{"compound": "Z-phase CrTaN", "space_group": "No. 129", "method": "MACE-MPA-0 (machine-learned potential)", "cell volume [Å³]": 66.95, "number of formula units Z": 2}
{"compound": "Co3Mn2Si", "space_group": "No. 65", "method": "SevenNet-l3i5 (machine-learned potential)", "unit cell volume (Z = 4) [Å³]": 270.8}
{"compound": "Heusler SnVNi2", "space_group": "No. 225", "method": "vdW-DF-cx", "unit cell volume (16 atoms) [Å³]": 213.9}
{"compound": "GaFeMnMo", "space_group": "No. 216", "method": "r2SCAN", "cell volume (Z = 4) [Å³]": 198.9, "volume per atom [Å³]": 12.43}
{"compound": "Al7Ni3", "space_group": "No. 229", "method": "PBE", "cell volume V (40 atoms) [Å³]": 590.8}
{"compound": "TiCrMn2S6", "space_group": "No. 146", "method": "r2SCAN", "remark": "not the ground state", "cell volume V (hexagonal axes) [Å³]": 540.5, "number of atoms in the cell": 30}
{"compound": "AgBaPO4", "space_group": "No. 82", "method": "r²SCAN+D3(BJ)", "unit cell volume [Å³]": 258.7, "number of formula units Z": 2}
{"compound": "BaSi4O9", "space_group": "No. 5", "method": "vdW-DF2", "unit-cell volume (28 atoms) [Å³]": 339.3}
{"compound": "Au2PbF8", "space_group": "No. 97", "method": "HSE06", "volume of the unit cell (Z = 2) [Å³]": 386.8}
{"compound": "LuY3Ba4O10", "space_group": "No. 8", "method": "r²SCAN+D3(BJ)-ATM", "unit-cell volume (36 atoms) [Å³]": 657.1, "volume per atom [Å³]": 18.25}
{"compound": "Sn2InFe3", "space_group": "No. 65", "method": "PBEsol", "remark": "not the ground state", "unit-cell volume [Å³]": 205.7, "number of atoms in the cell": 12}
{"compound": "Np2C3", "space_group": "No. 220", "method": "r2SCAN", "unit cell volume (40 atoms) [Å³]": 558.4, "volume per atom [Å³]": 13.96}